Computed values

r²SCAN+rVV10 with HSE06 band edges gives the single-layer HfS$_2$/Sn (100) interface (remark: this method failed a lab check: a barrier's change between two contacts, against spectra) a Schottky barrier Φ$_n$ of 0.281 eV and a Schottky barrier Φ$_p$ of 1.77 eV.
r²SCAN+U+rVV10 gives HoCoFeCl$_7$ in C2, #5 (remark: 4f moments left out; the magnetic order is undecided) a maximum local magnetic moment of 3.60 μB, a magnetic polarization J of 0.00 T and a magnetic energy difference ΔE = E$_{other}$ − E$_{FM}$ (lowest-energy other order) of -1 meV per magnetic atom.
r²SCAN+SOC gives electrons in SrBi2F8 in C2/m a Seebeck coefficient α for a doping density of 1e+18/cm³ at 300 K of -728 μV K⁻¹, a Seebeck coefficient α for a doping density of 1e+19/cm³ at 300 K of -530 μV K⁻¹, a Seebeck coefficient α for a doping density of 1e+20/cm³ at 300 K of -332 μV K⁻¹ and a Seebeck coefficient α for a doping density of 1e+21/cm³ at 300 K of -140 μV K⁻¹.
r²SCAN with HSE06 band edges predicts that a LaSi$_2$/InP (110) Schottky contact (remark: this method failed a lab check: a barrier's change between two contacts on one III–V crystal; this method failed a lab check: a barrier's change between two nitrides or other such compounds on Si or Ge) has a Schottky barrier Φ$_n$ of 0.244 eV and a Schottky barrier Φ$_p$ of 1.09 eV.
r²SCAN+SOC gives Ba4Hf3S10 in I4/mmm (remark: The undoped crystal's own electrons and holes change the coefficient by 10 μV/K or more up to 10¹⁹ per cm³ at 900 K, and the second set's often at heavier doping and lower temperature too. Those values hang on the gap, and on giving electrons and holes the same relaxation time. r2SCAN usually makes a gap too narrow. HSE06 gives these bands a gap of 1.43 eV) a thermoelectric power of the undoped crystal at 600 K of -632 μV K⁻¹ and a thermoelectric power of the undoped crystal at 900 K of -423 μV K⁻¹.
r²SCAN+rVV10 predicts that Cs$_2$LiAlAs$_2$ in Ibam, #72 has a formation energy relative to the convex hull of 0.0 meV/atom, a cohesive energy (E$_{coh}$) of 2.98 eV atom⁻¹ and a mass per unit volume of 4.37 g/cc.
r2SCAN predicts that ScCo$_2$RuB in P4/mmm, #123 has a heat of formation of -0.34 eV atom⁻¹.
r2SCAN predicts that Ir3Si in I4/mcm has a Δ$_{SC}$ of 0.20 meV, a superconducting gap spread of 47 %, a London magnetic penetration depth of 94 nm, a coherence length of 160 nm, a phonon-enhanced Sommerfeld coefficient of 10 mJ/(K² mol of formula units) and a D(E$_F$) including both spins of 0.71 per eV per atom.
r2SCAN gives MgZrTeO$_6$ in P-31c, #163 a heat of formation of -2.31 eV atom⁻¹.
r2SCAN predicts that the 193Ir Mössbauer spectrum of Y$_2$Ir$_5$B$_2$ in R-3m, #166 has an average isomer shift relative to Ir metal of 0.34 mm/s.
Boltzmann equation in PET-MAD, on a structure that the potential relaxed and DFT didn't predicts that KAcO2 in P21/c (temperature: 300) has a relative coherence contribution to the lattice thermal conductivity at 300 K (BTE, machine-learned potential) of 8.00 %, a τ$_{4ph}$⁻¹/τ$_{tot}$⁻¹ for heat-carrying phonons at T = 300 K (machine-learned potential, Boltzmann equation) of 7.0 %, a cutoff MFP giving half of the total lattice thermal conductivity at 300 K by the BTE with a machine-learned force field of 29.9 nm, a BTE-calculated a-axis lattice thermal conductivity κ$_L$ at T = 300 K using a machine learning potential (MLP) of 2.00 W m-1 K-1, a lattice thermal conductivity κ$_b$ at 300 K from BTE calculations with an ML potential of 2.41 W m-1 K-1 and a lattice thermal conductivity along the c axis at 300 K (BTE, MLIP) of 2.86 W m-1 K-1.
r²SCAN+rVV10 gives Sr$_2$Ca$_3$As$_3$ in P6$_3$/mcm, #193 an electron population outside the atomic regions per formula unit of 0.28.
a fit to the RPA's screening (on r²SCAN's bands) gives potassium aluminate in Fd-3m, #227 an inverse range of the dielectric screening of 1.35 Å⁻¹.
HSE06 gives Tl$_3$Ce$_3$InS$_8$ in R-3m, #166 a calculated direct gap E$_g$^dir of 1.29 eV.
MACE-MPA-0 (machine-learned potential) gives AlNb$_2$Mo in Immm, #71 a bulk modulus B$_0$ of 168 GPa.
r2SCAN predicts that Y3CuGeS7 in P63 has a high-frequency dielectric constant of 7.06, a lattice contribution to the static dielectric constant of 8.16, a refractive index (RI) of 2.66, a double refraction of 0.039, an electronic zero-frequency reflectivity R(0) of 0.205 and a high-frequency polarizability α$_∞$ of 39.2 Å³ per formula unit.